DFT results

ilmenite CdSnO3 (R-3) by PBEsol → unit-cell volume (hexagonal axes, 30 atoms) 389.3 Å³, volume per atom 12.98 Å³